Computed values

r2SCAN meta-GGA gives the Pm-Au compound PmAu5 (F-43m) a minimum swap energy ΔE_swap over pairs of unlike atoms of 0.94 eV.